Computed values

- Be2GeSiP4 in I-4: r2SCAN conventional cell volume 273.0 Å³, number of atoms in the cell 16
- TeO3 in R32: PBE conventional cell volume (hexagonal axes) 324.0 Å³, number of atoms in the cell 24
- Sb2TeSe5 in Cmcm: r²SCAN+rVV10 conventional cell volume (32 atoms) 1015 Å³
- Sb4Te2S in R-3m: r²SCAN+rVV10 conventional cell volume (hexagonal axes) 638.6 Å³, number of atoms in the cell 21, volume per atom 30.41 Å³
- WC-type NbN: PET-OMAD-S (machine-learned potential) conventional cell volume (Z = 1) 21.33 Å³
- Al2PSb in P3m1: r2SCAN conventional cell volume (4 atoms) 98.90 Å³
- In2AlGaS6 in R3: PET-MAD-S 1.6 (machine-learned potential) conventional cell volume (hexagonal axes) 595.0 Å³, number of formula units Z 3
- InGa2PSb2 in Cm: LDA conventional cell volume (Z = 2) 319.4 Å³
- CaPt2ZnGe in P4/nmm: r²SCAN+D3(BJ) conventional cell volume 181.1 Å³, number of atoms in the cell 10, volume per atom 18.11 Å³
- TaMo3S7Te in P3m1: rev-vdW-DF2 conventional cell volume (12 atoms) 227.6 Å³
- LiY2RuO6 in P2_1/c: r2SCAN conventional cell volume (Z = 2) 225.1 Å³
- Hf2CS in R-3m: SevenNet-l3i5 (machine-learned potential) conventional cell volume (hexagonal axes, 12 atoms) 180.0 Å³
- MgFe4(PO4)4 in P1: r²SCAN+U conventional cell volume 338.5 Å³, number of formula units Z 1
- hcp Ag in P6_3/mmc: revPBE+D3(BJ) conventional cell volume (2 atoms) 33.34 Å³, volume per atom 16.67 Å³
- Y3Ga5TiO14 in P321: r2SCAN conventional cell volume 275.8 Å³, number of formula units Z 1
- K6Ba6In5AlP12 in P2/c: r²SCAN+rVV10 conventional cell volume (Z = 2) 1796 Å³